compound; symmetry; theory; result
Al2W3Ta3; No. 155; DFT (r2SCAN); volume of the unit cell (hexagonal axes, Z = 3) 391.1 Å³
Cd3MgS4; No. 221; DFT (LDA); "unit cell volume (8 atoms) 148.5 Å³; volume per atom 18.56 Å³"
Rh3Nb; No. 221; DFT (PBE); "unit cell volume 58.96 Å³; number of formula units Z 1"
AlZn2Zr2; No. 65; DFT (r2SCAN); unit cell volume (10 atoms) 178.1 Å³
SnZr3O8; No. 215; PET-OMat-S (machine-learned potential); cell volume (Z = 1) 138.0 Å³
ZnAg2La; No. 166; LAK; "volume of the unit cell (hexagonal axes) 292.5 Å³; number of formula units Z 3"
MgCa2Te2S; No. 71; DFT (r2SCAN); "cell volume (12 atoms) 332.0 Å³; volume per atom 27.67 Å³"
InPd3C; No. 221; DFT (r2SCAN); unit cell volume (5 atoms) 72.70 Å³
TiHfPd6; P4/mmm; mBEEF; unit-cell volume (8 atoms) 119.8 Å³
GaAl2P2Sb; I-4m2; DFT (r2SCAN); "unit cell volume 277.8 Å³; number of atoms in the cell 12"
ZrFeRhGa; F-43m; DFT (r2SCAN); "unit cell volume 233.0 Å³; number of formula units Z 4"
AlCu2F6; No. 58; DFT (r2SCAN); "unit cell volume (18 atoms) 219.6 Å³; volume per atom 12.20 Å³"
Fe4Er3Ge4; No. 71; DFT (r2SCAN); cell volume V (Z = 2) 379.7 Å³
AlGa2NAs2; No. 44; DFT (PBEsol); "cell volume 216.0 Å³; number of formula units Z 2"
AuAsPF; P3m1; PBE+D3(BJ); "conventional cell volume 82.68 Å³; number of formula units Z 1"
tau4-Al3FeSi2; No. 60; DFT (r2SCAN); "unit cell volume (24 atoms) 341.3 Å³; volume per atom 14.22 Å³"
Mg3AlB8; P6/mmm; PET-MAD-S 1.6 (machine-learned potential); "unit cell volume 108.6 Å³; number of formula units Z 1"
Ruddlesden-Popper bilayer calcium ruthenate; -; r²SCAN+U; "unit cell volume (48 atoms) 587.0 Å³; volume per atom 12.23 Å³"
In4NiPd2; No. 166; DFT (r2SCAN); volume of the conventional unit cell (hexagonal axes, 21 atoms) 424.5 Å³
indium sulfide bromide (InSBr); No. 156; r²SCAN+rVV10; "cell volume V 78.30 Å³; number of atoms in the cell 3"
Ti3Sc2B2C4; No. 194; DFT (r2SCAN); cell volume (22 atoms) 232.3 Å³
SrCs2H2F2; No. 139; r²SCAN+rVV10; "unit cell volume (14 atoms) 331.2 Å³; volume per atom 23.66 Å³"
Eu2PI; No. 166; DFT (r2SCAN); "cell volume V (hexagonal axes) 382.6 Å³; number of formula units Z 3"
VGa2CoTe6; No. 11; r²SCAN+rVV10; "unit cell volume 561.0 Å³; number of formula units Z 2"
TaTiSi2; No. 10; PET-MAD-S 1.6 (machine-learned potential); cell volume (Z = 1) 61.00 Å³
B4N3As; No. 187; PBE+D3(BJ); cell volume V (Z = 1) 91.34 Å³
TaTiSi; P3m1; DFT (PBEsol); "unit cell volume 48.60 Å³; number of formula units Z 1"
CdPdF4; I4/mcm; DFT (r2SCAN); "volume of the conventional unit cell 313.9 Å³; number of atoms in the cell 24"
Sn5CdO6; Pm; r²SCAN+D3(BJ); "unit cell volume (Z = 1) 204.4 Å³; volume per atom 17.03 Å³"
WInO3; No. 26; DFT (r2SCAN); "unit cell volume 1128 Å³; number of atoms in the cell 70"
AuSc3; No. 71; DFT (r2SCAN); "unit cell volume 173.7 Å³; number of formula units Z 2; volume per atom 21.71 Å³"
AgMo4; No. 69; DFT (PBE); unit-cell volume (20 atoms) 323.2 Å³